monoclinic YCrNbO$_{6}$ (yttrium chromium niobium oxide) (P2/c) by r2SCAN+U (remark: the magnetic order is undecided) => net magnetic moment 2.00 μB per formula unit